DFT results

According to r2SCAN+rVV10, the (101) face of tetragonal InSb₂Se (space group P4/mmm) has a surface energy per unit area of 0.4 J m-2.
According to r2SCAN+rVV10, the (100) face of orthorhombic GeSi (space group Pnma) has a surface energy per unit area of 1.2 J m-2.